Computed values

r2SCAN predicts that Cr₃IrB₃ (#63) has a maximum spin moment within an atomic sphere of 2.08 μB and an energy of the lowest competing magnetic order relative to the lowest altermagnetic order of -70 meV per magnetic atom.
PBEsol gives Au₂Cu₃ (#12) a mean density of states in a window of roughly ±0.2 eV centred on EF of 0.294 states/eV per atom and an energy per atom referenced to the R-3m structure of -75.95 meV per atom.
r2SCAN predicts that Tl₂Rh₂US₆ (#12) has a calculated smallest valence-to-conduction band separation at the same k-point of 0.17 eV and a calculated band-gap energy (incl. SOC) of 0.00 eV.
r2SCAN+rVV10 predicts that KVBrCl₆ (#5) has a hole effective mass at 12° from the c* axis of 9.6 m0, an effective mass of holes at 12° to the a-axis of 13 m0 and a hole effective mass along the b axis of 28 m0.
r2SCAN+rVV10 with HSE06 band edges gives a magnesium vacancy (V_Mg) in MgHgTe₂ (#122) (remark: further charges may be stable) a N_unpaired (q = +2) of 0.00, a N_unpaired (q = 0) of 0.00, a N_unpaired (q = -1) of 1 and a N_unpaired (q = -2) of 0.00.
r2SCAN+U predicts that RbBe2VF8 (R-3) has a mean net atomic charge of Rb from Bader analysis of 0.93 e, a mean net atomic charge of Be from Bader analysis of 1.78 e, a mean net atomic charge of V from Bader analysis of 2.17 e and a mean net atomic charge of F from Bader analysis of -0.83 e.
r2SCAN predicts that Zn substituting for Ge (4-fold site) in La2AgCu4Ge3 (P-4m2) (1 in 12) has a mean density of states in a window of roughly ±0.4 eV centred on EF of 0.386 states/eV per atom.
PBEsol predicts that In₂Al₃GaAs₄P₂ (#8) (at 4 GPa) has an average volume per atom of 22.4 Å³/atom.
r2SCAN gives As₂O₅ (#92) (for T = 600 K) a median heat-carrier speed in the least thermally conductive direction of 2.1 km/s and a κ-weighted median phonon lifetime for transport along the least conductive direction of 2.1 ps.
r2SCAN predicts that Ac₅NpN₆ (#12) has a Js of 0.15 T and a degree of spin polarisation at the Fermi energy of 26 %.
EAM (force field) gives a (110) slab of PtAu₃ (#47) (7.0 Å thick) a surface energy σ of 0.60 J/m².
r2SCAN+rVV10 predicts that the Pd(100)/monolayer WSSe (Se side down) junction has a work of adhesion W_adh for rigid separation of 1.36 J/m², a sheet-to-surface distance of 2.40 Å, a work function Φ of the contact of 5.17 eV and a ΔE_vac on adding the sheet of 0.0493 eV.
r2SCAN+U gives BaCuV₂O₇ (#62) a formation energy per atom of -2.38 eV atom⁻¹.
r2SCAN+rVV10 gives Fd-3m PrPt2(110) on Fm-3m Cu(110), fit 4 an ideal work of separation (W_sep) of 3.04 J/m², a shortest film–substrate distance of 2.40 Å and a contact potential difference Φ(PrPt₂) − Φ(Cu) of -1.25 eV.
r2SCAN predicts that ScIrCuSi₂ (#119) has a calculated band gap of 0.00 eV.
r2SCAN predicts that MgCdZn₂S₄ (#121) (for T = 300 K) has a size of cubic forces relative to harmonic forces in per cent for classical thermal motion of 21, a percent 4-phonon contribution to τ⁻¹ of heat-carrying phonons of 13 and a percentage of κ_lat carried by phonon coherences of 1.